First-principles data

KCl(110)/Na₂Te(110) heterojunction, lattice match 3 by r2SCAN+rVV10 with HSE06 band edges -> valence offset (film less substrate) -3.16 eV, conduction offset (film less substrate) 0.710 eV
Na₃La₂B₃O₉ in Amm2 by r²SCAN -> mean Bader charge (Na) 0.89 e, mean Bader charge (La) 2.22 e, mean Bader charge (B) 2.39 e, mean Bader charge (O) -1.59 e